WTcCo2B2 [Pmc21], dilute Cu impurity by r²SCAN -> solution enthalpy ΔH_sol of copper 0.82 eV, ΔH_sol(Cu) at saturation 0.82 eV, change in supercell volume due to one Cu atom 1.4 Å³, heat of solution at saturation minus that from the element 0.00 eV
Ti5N4 [P-3m1], dilute Cu solute by r²SCAN -> solution enthalpy ΔH_sol of copper 2.08 eV, ΔH_sol(Cu) at saturation 2.11 eV, change in supercell volume due to one Cu atom 11.0 Å³, heat of solution at saturation minus that from the element 0.02 eV
Ti2C [I41/amd], dilute Cu impurity by r²SCAN -> solution enthalpy ΔH_sol of copper 2.35 eV, ΔH_sol(Cu) at saturation 2.70 eV, change in supercell volume due to one Cu atom 10.1 Å³, heat of solution at saturation minus that from the element 0.35 eV